Simulation summary

crystal, symmetry, theory, result
Mn2FeP3O12, C2/c, r2SCAN+U, nearest neighbours (P–O) 1.49 Å; nearest neighbours (Mn–O) 1.87 Å; nearest neighbours (Fe–O) 1.97 Å
SnPd2Ge, Pmn21, r2SCAN, nearest neighbours (Pd–Ge) 2.51 Å; nearest neighbours (Pd–Sn) 2.67 Å
Bi2Ni4Ti3Sb2, I-42m, r2SCAN, nearest neighbours (Ni–Sb) 2.50 Å; nearest neighbours (Ti–Ni) 2.51 Å; nearest neighbours (Ni–Bi) 2.63 Å
Ir2LaSi4, Pnma, r2SCAN, nearest neighbours (Ir–Si) 2.46 Å; nearest neighbours (La–Si) 2.93 Å
AgScY2, P4/mmm, r2SCAN, nearest neighbours (Y–Ag) 3.13 Å; nearest neighbours (Y–Sc) 3.46 Å
Sn6Ta6La, P6/mmm, r2SCAN, nearest neighbours (Ta–Ta) 2.90 Å; nearest neighbours (Ta–Sn) 2.92 Å; nearest neighbours (La–Sn) 3.24 Å
Rh3MnTi4, P4/mmm, r2SCAN, nearest neighbours (Ti–Mn) 2.55 Å; nearest neighbours (Ti–Rh) 2.67 Å
GaFe6Ge, P4/mmm, r2SCAN, nearest neighbours (Fe–Fe) 2.58 Å; nearest neighbours (Fe–Ga) 2.58 Å; nearest neighbours (Fe–Ge) 2.58 Å
Au2Cu3Pd3, Pmmm, r2SCAN, nearest neighbours (Cu–Au) 2.65 Å; nearest neighbours (Pd–Cu) 2.69 Å; nearest neighbours (Pd–Pd) 2.71 Å
OsPr3, Pnma, r2SCAN, nearest neighbours (Pr–Os) 2.85 Å
HgIn4Te3, P2/c, r2SCAN+rVV10, nearest neighbours (Hg–In) 3.01 Å; nearest neighbours (In–Te) 3.06 Å
PdIBr, P21/c, r2SCAN+rVV10, nearest neighbours (Pd–Br) 2.50 Å; nearest neighbours (Pd–I) 2.60 Å
In2Au2Mg5, Cmce, r2SCAN, nearest neighbours (Mg–Au) 2.69 Å; nearest neighbours (Mg–In) 2.97 Å
Cu3Mg2Sc3, Immm, r2SCAN, nearest neighbours (Mg–Cu) 2.70 Å; nearest neighbours (Sc–Cu) 2.73 Å
Pd2BaSbP, I4/mmm, r2SCAN, nearest neighbours (Pd–P) 2.47 Å; nearest neighbours (Pd–Sb) 2.74 Å; nearest neighbours (Ba–P) 3.37 Å
In4CuLa, Cmcm, r2SCAN, nearest neighbours (Cu–In) 2.62 Å; nearest neighbours (In–In) 2.95 Å; nearest neighbours (La–In) 3.28 Å
C32H30Ag2N4O8, P-1, r2SCAN+rVV10, nearest neighbours (O–H) 0.98 Å; nearest neighbours (C–H) 1.08 Å; nearest neighbours (C–O) 1.26 Å; nearest neighbours (C–N) 1.34 Å; nearest neighbours (C–C) 1.37 Å; nearest neighbours (Ag–N) 2.13 Å
NpBr4F, I4/m, r2SCAN+rVV10, nearest neighbours (Np–F) 2.23 Å; nearest neighbours (Np–Br) 2.63 Å
AlCo2Sc6, Immm, r2SCAN, nearest neighbours (Co–Co) 2.20 Å; nearest neighbours (Sc–Co) 2.49 Å; nearest neighbours (Sc–Al) 2.84 Å
GaVIr2, I4/mmm, r2SCAN, nearest neighbours (Ir–Ga) 2.65 Å; nearest neighbours (Ir–V) 2.65 Å
Pd2YB2C, I4/mmm, r2SCAN, nearest neighbours (B–C) 1.47 Å; nearest neighbours (Pd–B) 2.24 Å; nearest neighbours (Y–C) 2.65 Å
Cs2CaThTe4, P2/m, r2SCAN+rVV10, nearest neighbours (Th–Te) 3.11 Å; nearest neighbours (Ca–Te) 3.21 Å; nearest neighbours (Cs–Te) 3.76 Å
C14H10O2N2Cl2, P-1, r2SCAN+rVV10, nearest neighbours (H–O) 1.00 Å; nearest neighbours (C–H) 1.08 Å; nearest neighbours (C–N) 1.30 Å; nearest neighbours (C–O) 1.34 Å; nearest neighbours (C–C) 1.38 Å; nearest neighbours (C–Cl) 1.74 Å
FeY6Si2S14, P3, r2SCAN, nearest neighbours (Si–S) 2.10 Å; nearest neighbours (Fe–S) 2.52 Å; nearest neighbours (Y–S) 2.71 Å
SrBa3Te2O9, P-3m1, r2SCAN, nearest neighbours (Te–O) 1.94 Å; nearest neighbours (Sr–O) 2.38 Å; nearest neighbours (Ba–O) 2.97 Å
Np2Li6O7, P-1, r2SCAN+U, nearest neighbours (Li–O) 1.88 Å; nearest neighbours (Np–O) 2.16 Å
AgPtMg, C2/m, r2SCAN, nearest neighbours (Mg–Pt) 2.69 Å; nearest neighbours (Ag–Ag) 2.76 Å
GaAgGe2Se6, Cc, r2SCAN+rVV10, nearest neighbours (Ge–Se) 2.34 Å; nearest neighbours (Ga–Se) 2.40 Å; nearest neighbours (Ag–Se) 2.68 Å
In7Pd2Sc, I4/mmm, r2SCAN, nearest neighbours (Pd–In) 2.72 Å; nearest neighbours (In–In) 3.15 Å; nearest neighbours (Sc–In) 3.16 Å
Ga2Sr2Ba3, C2/m, r2SCAN, nearest neighbours (Sr–Ga) 3.28 Å; nearest neighbours (Ba–Ga) 3.49 Å
Al3RuZr3Si2, P-62m, r2SCAN, nearest neighbours (Ru–Al) 2.56 Å; nearest neighbours (Al–Si) 2.57 Å; nearest neighbours (Zr–Ru) 2.78 Å
K2Pb2Ti2O7, P-3, r2SCAN, nearest neighbours (Ti–O) 1.81 Å; nearest neighbours (Pb–O) 2.20 Å; nearest neighbours (K–O) 2.83 Å